Computed values

hexagonal Zr₅Sb₃S (P6₃/mcm), (101̄2) surface plane; PBEsol; work function: 3.6 eV
tetragonal VPd₆In (P4/mmm); r2SCAN; volume: 15 A^3/atom
tetragonal V₄Pt₅Zn (P4/mmm); r2SCAN; ω_p: 3.97 eV; root mean square (RMS) electron velocity on the Fermi surface: 3.64 ×10⁵ m/s; bulk resistivity × electron mean free path: 12.6 ×10⁻¹⁶ Ω m²; minimum plasma frequency: 3.84 eV; plasma frequency along the direction where it is highest: 4.03 eV; resistivity–mean free path product along the best axis: 11.6 ×10⁻¹⁶ Ω m²
orthorhombic Mg₂PdH₄ (Pnma), spin polarisation off; r2SCAN; D_calc: 3.70 g/cm³; crystal binding energy relative to isolated atoms: 2.64 eV/atom
21R-silicon carbide, ε = +3.6% along [11̄00], all other strain components zero; HSE06; computed electronic band gap: 2.5 eV [lab value: unstrained SiC (21R, R3m): band gap = 2.86 eV (4.2 K, indirect, exciton gap (exciton binding energy not added))]
orthorhombic lead tetraborate (PbB₄O₇) (Pmn2₁), O self-interstitial; r2SCAN with HSE06 band edges; ZPL position for electron capture by a center of charge +1: 4.76 eV; lattice reorganization energy λ (e⁻ capture, initial q = +1): 1.05 eV; PL peak position for radiative electron capture by the +1 charge state: 3.71 eV; emission bandwidth at 300 K for electron capture by a center of charge +1: 0.71 eV
amorphous Na₂₂.₂₂Si₂₂.₂₂O₅₅.₅₆ (at.%), Ti substituting for Si, avg. over sites; HSE06 (remark: this method missed its lab check; a learned potential made the glass; HSE06 spreads holes too much in silica; only 1 of 6 sites gave a value); vertical CTL (+1 → 0) vs. VBM: 2.93 eV; vertical (Franck–Condon) +1 → 0 transition level below the CBM: 2.33 eV
monoclinic CuGeS₃ (P2₁/m); r2SCAN+rVV10 (remark: without LO-TO splitting); maximum zone-center phonon frequency (no LO-TO splitting): 450 cm-1
amorphous Si62Sr32Al6 oxide; r2SCAN+rVV10 (remark: a learned potential made the glass; this method failed its lab check; its conductivities tend to be low); Allen-Feldman thermal conductivity at 600 K: 0.775 W/mK
monoclinic Ca₂NiN₂ (C2/m), -1% axial strain in the [010] direction; r2SCAN; longest Ni–X distance (X = first-shell neighbor): 1.895 Å
RbLi2RuCl8 (P-1); r2SCAN+rVV10 shifted to the HSE06 gap; n_∞: 2.40; electronic part of the relative permittivity (ε_el): 5.77; index of refraction n for 589 nm light: 1.58; birefringence in the long-wavelength limit: 0.474; birefringence at 589 nm: 0.666; threshold energy for direct absorption of 1 per micrometer: 0.91 eV
trigonal Ba₂Cd₂O₂TeSe (P3m1), T = 300 K; r2SCAN+rVV10; lattice thermal conductivity: 2.7 W/mK; lattice thermal conductivity without isotope scattering: 2.8 W/mK; lattice contribution to the thermal conductivity with 100 nm grains: 1.9 W/mK; thermal diffusivity α (lattice only): 1.9 mm²/s; C_V/V: 1.47 MJ/(m³ K); heat-capacity-weighted phonon–phonon linewidth in per cent of frequency: 1.8
orthorhombic LiNiMnO₄ (Imma); r2SCAN+U; Ni local moment: 1.02 Bohr magnetons; Mn local moment: 2.64 Bohr magnetons
orthorhombic Sr₂BiAlTe₅ (Cmc2₁); r2SCAN+rVV10; electron effective mass m_n* (density of states): 0.46 m0; conduction-band effective DOS at 300 K: 7.7e+18 per cm³; spacing of the two lowest CBs: 0.17 eV; effective mass of a hole (m*_h): 0.63 m0; density-of-states mass m_d* for holes: 1.5 m0; effective DOS N_v (T = 300 K): 4.5e+19 per cm³
monoclinic C₅H₅CuIN₃O (C2/c); r2SCAN+rVV10; electron effective mass m_n* (density of states): 10 m0; conduction-band effective DOS at 300 K: 8.2e+20 per cm³; spacing of the two lowest CBs: 0.00 eV; effective mass of a hole (m*_h): 1.3 m0; density-of-states mass m_d* for holes: 3.8 m0; effective DOS N_v (T = 300 K): 1.9e+20 per cm³
Pt2ZrAl (P63/mmc), (10-11) surface, ending in Al over Zr and, on the other side, ending in Zr over Pt; r2SCAN; mean surface excess energy per unit area: 2.12 J m-2; average of the principal surface stresses (mean of both faces, tension positive): 0.5 N/m
L12 TiPt₃; r2SCAN; ω_p: 2.41 eV; root mean square (RMS) electron velocity on the Fermi surface: 3.70 ×10⁵ m/s; bulk resistivity × electron mean free path: 37.0 ×10⁻¹⁶ Ω m²
tetragonal ordered Zr₀.₂₅Ti₀.₇₅Cu (P4mm); r2SCAN; density of states N(E) averaged over approximately E_F ± 0.2 eV: 0.593 states/eV per atom
trigonal Ti₂SnO₆ (P3̄1m); r2SCAN; r2SCAN electronic dielectric constant: 5.65
rhombohedral LaPd₄CuSn₂ (R3̄m); r2SCAN; bare intraband plasma frequency ħω_p: 5.22 eV; lowest unscreened intraband plasma energy over electric-field directions: 3.22 eV; lowest plasmon excitation energy: 11.90 eV; LSPR quality factor −ε′/ε″ (λ = 633 nm): 0.51; solar-weighted absorptance of an optically thick sample: 34 %; VLT (10 nm film): 40 %
monoclinic C₁₄H₁₅NO₃S (P2₁); r2SCAN+rVV10; nearest-neighbour bond length d(H–N): 1.02 Å; nearest-neighbour bond length d(C–H): 1.08 Å; nearest-neighbour bond length d(C–O): 1.36 Å; smallest carbon–carbon separation d_min: 1.38 Å; nearest-neighbour bond length d(O–S): 1.44 Å
trigonal BaMg₂Sb₂ (P3̄m1); r2SCAN+SOC (remark: The undoped crystal's own electrons and holes change the coefficient by 10 μV/K or more up to 10¹⁸ per cm³ at 900 K, and the second set's often at heavier doping and lower temperature too. Those values hang on the gap, and on giving electrons and holes the same relaxation time. r2SCAN usually makes a gap too narrow. HSE06 gives these bands a gap of 1.14 eV); undoped thermopower at 600 K with ∇T along a: -286 μV/K; undoped thermopower at 900 K with ∇T along a: -234 μV/K; intrinsic Seebeck coefficient along the c axis at 600 K: 594 μV/K; intrinsic Seebeck coefficient along the c axis at 900 K: 469 μV/K
rhombohedral Mg₃Ga₂ (R3̄c); r2SCAN; absorptive part of the interband relative permittivity at 0.5 eV: 106; absorptive part of the interband relative permittivity at 0.75 eV: 42; absorptive part of the interband relative permittivity at 1 eV: 21; absorptive part of the interband relative permittivity at 1.25 eV: 15; absorptive part of the interband relative permittivity at 1.5 eV: 12; absorptive part of the interband relative permittivity at 2 eV: 58
Ti3WN6 (P2/m); r2SCAN; D_calc: 5.83 g/cm³; crystal binding energy relative to isolated atoms: 6.33 eV/atom; N(E_F): 0.25 per eV per atom